Computed values

crystal	space group	theory	result
PbGeSn2S3Se	Pm	SOGGA	cell volume 189.9 Å³; number of formula units Z 1; volume per atom 23.73 Å³
GaInTeO$_{6}$	P321	HSE06 hybrid DFT	unit cell volume (Z = 3) 305.4 Å³
GaIn$_{2}$PAs$_{2}$	Immm	DFT-LDA	unit-cell volume (12 atoms) 246.4 Å³; volume per atom 20.53 Å³
W2V2S5Te3	Pm	rev-vdW-DF2	cell volume V (12 atoms) 249.2 Å³
titanium orthosilicate	P$\bar{4}$2$_{1}$m	DFT (PBE)	volume of the conventional unit cell 111.7 Å³; number of atoms in the cell 12
SnNa$_{2}$BrI$_{3}$	I4mm	HSE06 hybrid DFT	unit-cell volume 612.5 Å³; number of atoms in the cell 14
TiTl$_{2}$FCl$_{4}$	P4/mmm	HSE06 hybrid DFT	conventional cell volume (8 atoms) 228.1 Å³
TiSc$_{4}$As$_{5}$	I4/m	r2SCAN meta-GGA	unit cell volume (20 atoms) 395.0 Å³; volume per atom 19.75 Å³
FeNb$_{5}$	P4/mmm	r2SCAN meta-GGA	volume of the conventional unit cell 101.8 Å³; number of atoms in the cell 6; volume per atom 16.96 Å³
Ba4AgIn	C2/c	r2SCAN meta-GGA	unit cell volume (Z = 4) 1136 Å³; volume per atom 47.34 Å³
ScOBiS$_{2}$	P4/nmm	MACE-MPA-0+D3(BJ) (machine-learned potential)	cell volume V (Z = 2) 194.5 Å³
AgAuGa2Se4	P2/m	MACE-MPA-0+D3(BJ) (machine-learned potential)	cell volume V 228.5 Å³; number of formula units Z 1
copper(I) selenide	P$\bar{3}$m1	r2SCAN meta-GGA	conventional cell volume 102.2 Å³; number of formula units Z 2
B5N2P3	Imm2	DFT (PBE)	cell volume V 185.2 Å³; number of formula units Z 2
Fe3Ga4Ge3	Im-3m	r2SCAN meta-GGA	unit-cell volume 611.2 Å³; number of formula units Z 4
antifluorite potassium oxide	Fm$\bar{3}$m	WC	unit cell volume 254.6 Å³; number of formula units Z 4; volume per atom 21.22 Å³
AlGaSb$_{2}$	R3m	HSE06+D3	unit cell volume (hexagonal axes) 334.6 Å³; number of formula units Z 3; volume per atom 27.88 Å³
Bi$_{2}$LaLi$_{3}$	C2/m	DFT (PBEsol)	unit-cell volume 284.1 Å³; number of formula units Z 2; volume per atom 23.68 Å³
zinc germanium nitride	R3m	DFT (PBE)	cell volume V (hexagonal axes) 143.7 Å³; number of atoms in the cell 12; volume per atom 11.98 Å³
GaCo$_{2}$Ge	Fm$\bar{3}$m	r2SCAN meta-GGA	unit cell volume (Z = 4) 188.5 Å³; volume per atom 11.78 Å³
CdHgSe$_{2}$	P$\bar{4}$m2	r²SCAN+rVV10	conventional cell volume (4 atoms) 114.9 Å³
Zr$_{2}$LaKO$_{6}$	Amm2	SevenNet-l3i5 (machine-learned potential)	volume of the unit cell (Z = 2) 295.1 Å³
AlIn$_{6}$As$_{6}$Sb	R3m	r2SCAN meta-GGA	volume of the unit cell (hexagonal axes) 1200 Å³; number of formula units Z 3; volume per atom 28.57 Å³
Al$_{3}$GaP$_{4}$	Cc	SevenNet-l3i5 (machine-learned potential)	cell volume V 665.1 Å³; number of formula units Z 4